Calculated properties

Compound	Symmetry	Functional	Remark	Result
AlNb<sub>2</sub>Mo	Immm, orthorhombic	MACE-MPA-0 (machine-learned potential)	-	unit cell volume 134.6 Å³; number of formula units Z 2
LaAu<sub>2</sub>ZnGa<sub>2</sub>	P-3m1, trigonal	PET-MAD-S 1.6 (machine-learned potential)	-	cell volume (6 atoms) 119.5 Å³
CaPdF<sub>6</sub>	Fm-3m, cubic	hybrid DFT (HSE06)	-	volume of the unit cell 569.6 Å³; number of atoms in the cell 32
SrRh<sub>2</sub>GaGe	P4/nmm, tetragonal	DFT (r2SCAN)	-	unit cell volume (10 atoms) 187.0 Å³
SrBiPO<sub>6</sub>	P312, trigonal	DFT (r2SCAN)	-	cell volume V 120.8 Å³; number of atoms in the cell 9
Mn2Si3O(PO4)6	R-3	r2SCAN+U	-	volume of the unit cell (hexagonal axes) 1351 Å³; number of formula units Z 3
CsKHCl	P4mm	DFT (PBEsol)	-	unit-cell volume (Z = 1) 131.5 Å³
PtBr4	P2/c	r2SCAN+rVV10	-	unit cell volume 274.9 Å³; number of atoms in the cell 10
Fe<sub>3</sub>CoNi<sub>8</sub>	Cmmm, orthorhombic	MEAM (force field)	-	cell volume V (Z = 2) 269.6 Å³; volume per atom 11.23 Å³
Li<sub>2</sub>Ca<sub>4</sub>PNSe<sub>2</sub>	I4/mmm, tetragonal	DFT (r2SCAN)	-	unit-cell volume 436.2 Å³; number of atoms in the cell 20
BaAlSiF	P4/nmm, tetragonal	DFT (PBEsol)	-	unit cell volume 169.0 Å³; number of formula units Z 2
BC8 Si	-	DFT (r2SCAN)	-	unit cell volume 293.1 Å³; number of atoms in the cell 16
BaAu<sub>2</sub>In<sub>2</sub>	I4/mmm, tetragonal	hybrid DFT (HSE06)	-	unit-cell volume (10 atoms) 265.5 Å³; volume per atom 26.55 Å³
CrV<sub>2</sub>C	Cmcm, orthorhombic	SevenNet-0 (machine-learned potential)	doubtful: it relaxed to a cell whose proportions differ from the given one's by over 8%	conventional cell volume 167.1 Å³; number of atoms in the cell 16
LiISe<sub>3</sub>	P6<sub>3</sub>, hexagonal	SevenNet-0 (machine-learned potential)	-	volume of the unit cell (10 atoms) 458.7 Å³
LiCaSb	Pnma	DFT (r2SCAN)	-	unit cell volume 294.7 Å³; number of atoms in the cell 12
WMoN<sub>3</sub>F<sub>3</sub>	Cm, monoclinic	PET-OMat-S (machine-learned potential)	-	unit cell volume 257.1 Å³; number of formula units Z 2; volume per atom 16.07 Å³
Ni2CuTe4S2	Cm	HSE06+D3(BJ)	-	cell volume V 335.8 Å³; number of atoms in the cell 18
Mo<sub>3</sub>Si<sub>4</sub>Ge<sub>2</sub>	C2, monoclinic	DFT (PBEsol)	-	unit cell volume 248.2 Å³; number of atoms in the cell 18
thortveitite-type Zn<sub>2</sub>V<sub>2</sub>O<sub>7</sub>	-	hybrid DFT (HSE06)	-	cell volume (Z = 2) 276.4 Å³; volume per atom 12.56 Å³
Zr<sub>3</sub>Pd<sub>5</sub>	P4/mmm, tetragonal	PET-OMat-S (machine-learned potential)	-	cell volume 142.7 Å³; number of formula units Z 1
ThCr2Si2-type BaZn<sub>2</sub>P<sub>2</sub>	-	DFT (r2SCAN)	-	conventional cell volume 212.7 Å³; number of atoms in the cell 10
LiNbO3-type MgTiO3	R3c	DFT (PBEsol)	-	cell volume (hexagonal axes, Z = 6) 304.8 Å³
Y2CN2O2	P-3m1	DFT (r2SCAN)	-	cell volume (Z = 1) 97.42 Å³